Simulation summary

PBEsol predicts that Pb2CaNBi in P4/mmm has a conventional cell volume (5 atoms) of 122.0 Å³.

LDA predicts that ZnMgBr4 in P-1, no. 2 has a unit cell volume of 147.6 Å³ and a number of formula units Z of 1.

PBEsol predicts that PbHgAuP2 in Cm, no. 8 has a unit cell volume of 439.2 Å³ and a number of formula units Z of 4.

r2SCAN+rVV10 predicts that BiCd2BaSb in P3m1, no. 156 has a volume of the conventional unit cell (Z = 1) of 165.2 Å³.

r2SCAN gives ThLu2O4F2 in P-3m1, no. 164 a unit cell volume (Z = 1) of 119.2 Å³.

LDA gives Cs4Li3F7 in P321 a unit cell volume (Z = 1) of 296.8 Å³ and a volume per atom of 21.20 Å³.

PET-OMat-S (machine-learned potential) predicts that Bi4SrBaO12 in C2/m, no. 12 has a conventional cell volume of 632.7 Å³ and a number of formula units Z of 2.

AM05 gives Os2MgLiO6 in R32, no. 155 a volume of the conventional unit cell (hexagonal axes, 30 atoms) of 302.7 Å³.

r2SCAN gives Mo5V4Ti in P4/mmm, no. 123 a unit cell volume of 145.5 Å³ and a number of atoms in the cell of 10.

r2SCAN predicts that WTi2Mg in P4/mmm, no. 123 has a unit cell volume of 71.07 Å³ and a number of atoms in the cell of 4.

r2SCAN predicts that Nb5Si4 in Pnma has a volume of the conventional unit cell (Z = 4) of 568.1 Å³.

PBEsol gives ScInO3 in P63/mmc a unit-cell volume of 127.8 Å³ and a number of atoms in the cell of 10.

PET-OMat-S (machine-learned potential) gives CoCd3S4 in Amm2, no. 38 a unit cell volume (Z = 2) of 384.3 Å³.

optPBE-vdW predicts that SnRuSc2 in P4/mmm, no. 123 has a cell volume V of 80.62 Å³ and a number of atoms in the cell of 4.

r2SCAN+rVV10 predicts that YPS4 in P-1, no. 2 has a cell volume V (Z = 2) of 283.4 Å³ and a volume per atom of 23.62 Å³.

r2SCAN+rVV10 gives AgYSr2Se4 in P2/m, no. 10 a conventional cell volume of 215.2 Å³, a number of formula units Z of 1 and a volume per atom of 26.90 Å³.

r2SCAN predicts that Co5W in P-62m, no. 189 has a unit cell volume (Z = 1) of 67.98 Å³.

SCAN gives LiCaH3 in Pm-3m a cell volume of 46.89 Å³ and a number of atoms in the cell of 5.

r2SCAN predicts that Zn6S5Se in Pmm2, no. 25 has a unit-cell volume of 240.8 Å³ and a number of atoms in the cell of 12.

r2SCAN gives Ga2BeNb in I4/mmm, no. 139 a unit cell volume of 113.6 Å³ and a number of formula units Z of 2.

r2SCAN+rVV10 predicts that Hf2CoTe2 in C2/m, no. 12 has a unit cell volume of 246.1 Å³ and a number of formula units Z of 2.

revPBE predicts that matlockite-type BiOCl (remark: it relaxed far from the starting structure) has a unit cell volume of 156.2 Å³ and a number of atoms in the cell of 6.

r2SCAN predicts that HfTi2Ni3PdAs4 in Pm has a conventional cell volume of 169.4 Å³ and a number of atoms in the cell of 11.

r2SCAN+U gives AmV2(P2O7)2 in P-1 a unit cell volume (21 atoms) of 257.5 Å³ and a volume per atom of 12.26 Å³.